At the r²SCAN level, La$_3$HfP$_4$ (Cmmm, orthorhombic) shows a states at the Fermi level per eV per atom of its element (La 5d) of 0.30, a states at the Fermi level per eV per atom of its element (La 4f) of 0.056, a states at the Fermi level per eV per atom of its element (Hf 5d) of 0.42 and a states at the Fermi level per eV per atom of its element (P 3p) of 0.082.

According to HSE, a Hf-for-Y substitution in bixbyite Y$_2$O$_3$ (remark: shallow levels aren't counted) has a highest stable charge of 1 e and a lowest stable charge of -1 e.

According to r2SCAN+rVV10, YMnTe$_3$ (P2$_1$/m, monoclinic) has an elastic constant (C46) of 1.2 GPa.

At the GGA-PBEsol level, LaNiCu$_2$ (R-3m, rhombohedral) shows a bulk modulus of 93 GPa.

According to r2SCAN+rVV10, TlMnPuSe3 (Cmcm) has an energy above hull of 34 meV/atom, a cohesive energy of 4.14 eV/atom, a density of 7.35 g/cm³ and a formation energy with spin-orbit coupling of -1.165 eV/atom.

According to r²SCAN, recoil-free γ-ray resonance absorption by tin-119 in Sr$_2$MnSnO$_6$ (P4/mmm, tetragonal) has an isomer shift against CaSnO3 or SnO2 (Sn) of -0.11 mm/s, a quadrupole splitting (Sn) of -0.95 mm/s, a field gradient Vzz (Sn) of 11.4 ×10²¹ V/m² and a field gradient's asymmetry (Sn) of 0.00.

At the r2SCAN with spin–orbit coupling level, conduction electrons in Pt$_5$PbSi (P4/mmm, tetragonal) (remark: The undoped crystal's own electrons and holes change the coefficient by 10 μV/K or more up to 10²¹ per cm³ at 300 K, up to 10²¹ at 600 K and up to 10²¹ at 900 K, and the second set's often at heavier doping and lower temperature too. Those values hang on the overlap, and on giving electrons and holes the same relaxation time. HSE06 gives these bands no gap) shows a Seebeck coefficient at 600 K (doping 1e+18 per cm³) of -8 μV/K, a Seebeck coefficient at 600 K (doping 1e+19 per cm³) of -8 μV/K, a Seebeck coefficient at 600 K (doping 1e+20 per cm³) of -8 μV/K and a Seebeck coefficient at 600 K (doping 1e+21 per cm³) of -11 μV/K.

According to r²SCAN, K2Zn3(SeO3)4 (C2/c) has a shear modulus of 12.8 GPa, a Young's modulus of 33.7 GPa, a Poisson ratio of 0.32, a density of 3.83 g/cm³, a hydrostatic bulk modulus of 30.7 GPa and a universal anisotropy index of 1.9. Measurements on K2Zn3(SeO3)4 (C2/c) find a density of 3.89 g/cm³ (calculated from X-ray cell).

According to r²SCAN, AlGe$_3$O$_8$ (Immm, orthorhombic) has a spin polarisation of the current, negative for the minority spin of 0.00 %, a lowest plasma frequency of any direction of 1.93 eV, a highest plasma frequency of any direction of 1.98 eV, a resistivity times mean free path of 28.6 10⁻¹⁶ Ω m², a resistivity times mean free path, along the best axis of 26.7 10⁻¹⁶ Ω m² and a resistivity times mean free path, along the worst axis of 32.8 10⁻¹⁶ Ω m².

According to r2SCAN+rVV10, Ni$_2$FeSe$_6$ (C2/m, monoclinic) has a nearest neighbours (Ni–Se) of 2.37 Å and a nearest neighbours (Fe–Se) of 2.42 Å.

At the r²SCAN level, Zr3Ir2In3 (P-62m) shows a resistivity times mean free path along worst axis of 48.5 ×10⁻¹⁶ Ω m².

According to HSE, Li3AlGeO5 (Pna21) has a theoretical least direct gap of 6.09 eV and a theoretical band gap with spin-orbit coupling of 6.05 eV.

According to r²SCAN, Cu$_2$ZnAs$_2$S$_3$ (Amm2, orthorhombic) has a density of 4.69 g/cm³, an energy above competing phases of 96 meV/atom, a cohesive energy of 3.31 eV/atom and a states at Fermi level of 0.23 per eV per atom.

According to r2SCAN+rVV10, R3m NiS(11-20) on I-43m Li3NbO4(110) (remark: this method failed a lab check: work of separation) has a work of separation of 0.65 J/m².

According to r2SCAN-L, Sn2MnReO6 (Fm-3m) (remark: doubtful) has a net moment of 0.16 μB/atom.

According to r²SCAN, ZrMnAu$_4$ (P4/mmm, tetragonal) has an interband ε2 (0.5 eV) of 34, an interband ε2 (0.75 eV) of 28, an interband ε2 (1 eV) of 26, an interband ε2 (1.25 eV) of 24, an interband ε2 (1.5 eV) of 19 and an interband ε2 (2 eV) of 16.

According to r²SCAN, UAl$_2$Si (P4/mmm, tetragonal) has an interband ε2 (0.5 eV) of 42, an interband ε2 (0.75 eV) of 36, an interband ε2 (1 eV) of 41, an interband ε2 (1.25 eV) of 36, an interband ε2 (1.5 eV) of 27 and an interband ε2 (2 eV) of 21.

At the r2SCAN with spin–orbit coupling level, MgIn$_2$Se$_2$S$_2$ (R-3m, rhombohedral) shows a undoped Seebeck coefficient (900 K) of -760 μV/K.

According to r2SCAN+rVV10, FrCu3S2 (P-3m1) has an electron density of states mass of 1.2 m_e, an effective density of conduction states at 300 K of 3.3e+19 per cm³, a distance to the next conduction band of 1.69 eV, a hole mass of 0.96 m_e, a hole density of states mass of 1.7 m_e and an effective density of valence states at 300 K of 5.4e+19 per cm³.

At the r2SCAN+U+rVV10 level, Cs3Cr2SnCl9 (C2) shows a sizes of spin moments (with spin-orbit coupling, Cr) of 3.45 μB and a net spin moment (with spin-orbit coupling) of 8.00 μB per formula unit.

According to r²SCAN, Sr$_2$ZnSnS$_5$ (Cmc2$_1$, orthorhombic) has an elastic constant (C44) of 26.0 GPa, an elastic constant (C55) of 31.8 GPa and an elastic constant (C66) of 27.0 GPa.

At the r²SCAN level, Ni$_3$IrB$_2$ (C2/m, monoclinic) shows a resistivity times mean free path along worst axis of 22.3 ×10⁻¹⁶ Ω m².

At the SOGGA level, La$_2$FeCoO$_6$ (R-3, rhombohedral) (remark: doubtful: the gap is so narrow that the bands may be crossed or inverted) shows a theoretical band gap of 0.13 eV.

According to r²SCAN, FePd$_4$Au$_3$ (P4/mmm, tetragonal) has a mean Bader basin volume (Fe) of 10.4 Å³, a mean Bader basin volume (Pd) of 15.6 Å³ and a mean Bader basin volume (Au) of 17.5 Å³.

At the r2SCAN+rVV10 with HSE06 band edges level, RuAl(110) on a SrO-terminated SrTiO$_3$(001) (cubic perovskite structure) substrate shows an electron barrier of 0.82 eV.

At the HSE level, pyrite-type SnO2 (Pa-3) (+1% uniaxial strain along [111], other dimensions held) shows a lowest optical phonon at the zone centre (negative if imaginary) of 115.6 cm⁻¹.

According to r2SCAN+rVV10 shifted to the HSE06 gap, C15H18O3S (P21) has an onset of direct absorption at 1 per μm of 4.94 eV, a theoretical onset above band gap of 0.13 eV, an onset of direct absorption at 10 per μm of 5.07 eV, a direct absorption at 589 nm of 0.00 per μm and an efficiency of an ideal solar cell 0.5 μm thick by direct absorption of 0.0 %.

According to HSE, MgCdHg$_2$S$_4$ (I-42m, tetragonal) has a lowest optical phonon at the zone centre (negative if imaginary) of 32.45 cm⁻¹.

At the MACE-MPA-0 (machine-learned potential) level, Ga$_3$AlNAs$_3$ (Pmm2, orthorhombic) shows a lowest optical phonon at the zone centre (negative if imaginary) of 63.70 cm⁻¹.

According to r²SCAN, PrCoSnH2 (P63/mmc) has an energy of formation of -0.46 eV/atom.

At the r2SCAN with spin–orbit coupling level, Ba$_3$BiN (P6$_3$/mmc, hexagonal) (remark: The undoped crystal's own electrons and holes change the coefficient by 10 μV/K or more up to 10¹⁸ per cm³ at 900 K, and the second set's often at heavier doping and lower temperature too. Those values hang on the gap, and on giving electrons and holes the same relaxation time. r2SCAN usually makes a gap too narrow. HSE06 gives these bands a gap of 0.99 eV) shows a undoped Seebeck coefficient (600 K) of 156 μV/K and a undoped Seebeck coefficient (900 K) of 84 μV/K.

At the r2SCAN+U level, Cu$_5$Al$_5$GeO$_{12}$ (Pm, monoclinic) shows a barrier to sliding of 0.86 meV/Å² and a barrier to sliding, at the harder gap if there are two of 0.86 meV/Å².